Q: What does DFT-r2SCAN give for HfRu2Ti [#166]?
A: The calculated density is 11.36 g/cm³, the decomposition energy (negative if stable) is 27 meV/atom, the E_coh is 6.73 eV per atom and the Fermi-level density of states is 0.21 per eV per atom.

Task: estimate the DFT-r2SCAN result for C3In2Zr5 [#166].
Answer: calculated density 6.91 g/cm³, decomposition energy (negative if stable) 0 meV/atom, E_coh 6.49 eV per atom and Fermi-level density of states 0.24 per eV per atom

Q: What does DFT-r2SCAN give for BrCl3O4Si3 [#5]?
A: The calculated density is 1.72 g/cm³, the decomposition energy (negative if stable) is 16 meV/atom and the E_coh is 5.01 eV per atom.

Q: What does r2SCAN+rVV10 give for BrEu2F3 [#164]?
A: The calculated density is 6.83 g/cm³, the decomposition energy (negative if stable) is 41 meV/atom and the E_coh is 5.19 eV per atom.

Task: estimate the DFT-PBEsol result for AsBi3Y4 [#221].
Answer: calculated density 7.634 g/cm³, average nearest-neighbour interatomic distance 3.064 angstrom, cell length a 6.127 angstrom, As–neighbour distance averaged over the 6 closest atoms 3.064 angstrom and Bi–neighbour distance averaged over the 6 closest atoms 3.064 angstrom

Q: What does DFT-r2SCAN give for BaHo2NiO5 [#127]?
A: The calculated density is 8.66 g/cm³ and the decomposition energy (negative if stable) is -3 meV/atom.

Q: What does r2SCAN+rVV10 give for O4Pb2Sn [#55]?
A: The calculated density is 8.24 g/cm³, the decomposition energy (negative if stable) is -18 meV/atom and the E_coh is 4.59 eV per atom.

Q: What does r2SCAN+rVV10 give for Cs2I4Zn [#11]?
A: The calculated density is 4.42 g/cm³, the decomposition energy (negative if stable) is -10 meV/atom and the E_coh is 2.65 eV per atom.